Calculated properties

[r2SCAN+rVV10] Tl2CdBr3F [Immm]: formation energy = -1.27 eV per atom
[DFT-PBEsol] ordered Ag2AuTa0.5Nb0.5S4 [P-4m2]: formation energy = -0.45 eV per atom
[r2SCAN+rVV10] LaSiTe3 [R-3]: formation energy = -0.92 eV per atom
[PBE+D3] Zn2GeO4 [R-3]: formation energy = -1.56 eV per atom
[DFT-r2SCAN] Y4SiSe2S [P2/m]: formation energy = -1.88 eV per atom
[DFT-r2SCAN] CoNiPdInSb [Pmm2], superlattice with 1/1 periodicity (remark: doubtful: it includes the strain energy of another functional's geometry): formation energy = -0.11 eV per atom
[MACE-MPA-0 (a learned potential that was trained on PBE), at its own relaxed structure and not DFT's] 1T-ZrS2 [P-3m1]: formation energy = -1.51 eV per atom [experiment: formation enthalpy = -135.3 kcal/mol (298 K)]
[DFT-HSE06] Sr8Co3Ru [Pm-3m] (remark: doubtful): formation energy = 0.35 eV per atom
[AM05] Ge3Pb11 [R3m] (remark: doubtful: it includes the strain energy of another functional's geometry): formation energy = 0.31 eV per atom
[DFT-HSE06] Sr4Ti4Ge5O22 [P21/c]: formation energy = -2.60 eV per atom
[DFT-r2SCAN] BaPa2N4 [Fd-3m]: formation energy = -1.74 eV per atom
[r2SCAN+U] alpha-MnO(OH): formation energy = -1.69 eV per atom [experiment: MnO(OH) (monoclinic, P21/c): formation enthalpy = -577 kJ/mol, or -1.5 eV/atom (298 K)]
[DFT-r2SCAN] KAl2O2(PO4) [C2/c]: formation energy = -2.87 eV per atom
[r2SCAN-L] Sc5GaTe4 [I4/m] (remark: doubtful: it includes the strain energy of another functional's geometry): formation energy = -1.13 eV per atom
[r2SCAN+D3(BJ)] Zr2PdAl [P4/mmm]: formation energy = -0.57 eV per atom
[r2SCAN+U] Ni3Mn3V4O16 [C2]: formation energy = -2.10 eV per atom